First-principles data

Ca3NiPd2Pt6 [R-3m] by DFT-r2SCAN → bulk modulus 144 GPa
ZrTaGa [Imma] by DFT-PBEsol → volume per atom 18.3 A^3/atom
Cu5SnGe [P4/mmm] by TM → calculated VBM–CBM gap 0.00 eV
NaF(100) (Fm-3m) with a BP(110) (F-43m) overlayer, lattice match 2 by r²SCAN+rVV10 with HSE06 band edges → valence-band edge of BP above that of NaF 2.45 eV, conduction-band edge of BP above that of NaF -4.44 eV
Ba2MgGe2O7 [P-421m], F on O's site, site 4e at 0.36 0.86 0.73 by r²SCAN with HSE06 band edges → transition level (1-/1+) above E_v 3.89 eV, transition level (1-/1+) below E_c 1.63 eV
NaNbB4 [P6/mmm] by DFT-r2SCAN → g(E_F) 0.063 per eV per atom
Sc2HfIr2 [P-3m1] by SCAN → volume per atom 19.3 A^3/atom
XeBr2 [Pmma] by r²SCAN+rVV10 → volume per atom 43.2 A^3/atom